Calculations on a-In20.5Sn11Zn7.9O60.6 with r2SCAN+rVV10 (remark: a learned potential made the glass) yield a density of 6.583 g/cm³, a Young's modulus of 114.789 GPa, a mean coordination of the cations of 5.460, a mean bond length of 2.104 Å and a formation energy of -1.747 eV/atom. With r2SCAN meta-GGA, we obtain for AuSiF6 (P-1) a largest spin moment within a sphere of 0.62 μB. Calculations on CaIr2Al9 (P6/mmm) with r2SCAN meta-GGA yield a formation energy of -0.6 eV/atom. Calculations on CoAgBi6 (R-3) with r2SCAN meta-GGA (remark: without LO-TO splitting) yield a highest zone-center phonon of 183 cm-1. Calculations on ScZrTaO6 (P4_2nm) with r2SCAN meta-GGA yield a formation energy of -3.5 eV/atom. With r2SCAN meta-GGA, we obtain for Ru4Al13 (C2/m) a mean Bader basin volume (Ru) of 36.1 Å³ and a mean Bader basin volume (Al) of 8.7 Å³. Calculations on Zr3Ni3Sb4 (I-43d) with r2SCAN meta-GGA yield a formation energy of -0.7 eV/atom. Calculations on NbMoB4 (P6/mmm) (superlattice with 1/1 periodicity) with PET-OMAD-S (machine-learned potential) yield a formation energy of -0.5 eV/atom. Calculations on Ca3V10O25 (P1) with r2SCAN+U shifted to the HSE06 gap yield a refractive index at 589 nm (nearly perpendicular to the ac plane) of 2.05, a refractive index at 589 nm (at 19° from c) of 2.44 and a refractive index at 589 nm (at 17° from a) of 3.66. With r2SCAN meta-GGA, we obtain for Co25Ni4 (I-43m) a mean Bader charge (Co) of 0.01 e and a mean Bader charge (Ni) of -0.05 e. Calculations on a (100) slab of Ba5Si3 (P4/ncc) (top layer Ba, then Ba and Si) with r2SCAN meta-GGA yield a tensile surface stress averaged over directions of 0.4 N/m. With PBEsol+DMFT, we obtain for Ta2WMo (P4mm) a largest lasting moment of a d shell in the paramagnet of 0.066 μB, a largest instantaneous moment of a d shell of 1.720 μB and a mass enhancement of the quasiparticles of 1.018. With r2SCAN meta-GGA, we obtain for Y2ScCu3 (P4/mmm) a bulk modulus of 81 GPa. With MACE-MPA-0 (machine-learned potential), we obtain for ZrHfNiSi3 (Amm2) (remark: without LO-TO splitting) a highest zone-center phonon of 326 cm-1. Calculations on InAlTeO6 (P-31c) with r2SCAN meta-GGA yield a field gradient Vzz (In) of -1.65 ×10²¹ V/m², a field gradient's asymmetry (In) of 0.00, a quadrupole coupling size (In) of 30.9 MHz, a highest NQR line (In) of 5.15 MHz, a field gradient Vzz (Al) of 0.55 ×10²¹ V/m² and a field gradient's asymmetry (Al) of 0.00. Calculations on NaCuTiS3 (Pnma) with r2SCAN meta-GGA yield an electron mass (along b) of 0.57 m_e, an electron mass (along a) of 6.0 m_e and an electron mass (along c) of 14 m_e.